* SrCuSb2O5 (P-3, No. 147): r2SCAN meta-GGA net magnetic moment 0.00 μB per formula unit
* MnFe3 (P2/m): DFT (PBEsol) (remark: another spin order may be lower) magnetic moment 6.98 μB per formula unit
* LiFeSe2 (P3m1, No. 156): r2SCAN meta-GGA total spin moment 0.00 μB per formula unit
* Hg2Ni3O8 (C2/m, No. 12): r2SCAN+U magnetic moment 0.00 μB per formula unit
* Re7Fe (Fm-3m, No. 225): LDA (VWN) net moment per formula unit 0.28 μB
* VPt3S3Se5 (Cm): r2SCAN+D3(BJ) (remark: another spin order may be lower) total magnetic moment 1.25 μB per formula unit
* AgZn2InSe4 (I-4, No. 82): r2SCAN+rVV10 magnetic moment per formula unit 0.00 μB
* PbFeCO2 (P4/mmm, No. 123): rev-vdW-DF2 (remark: another spin order may be lower) total magnetic moment 1.56 μB per formula unit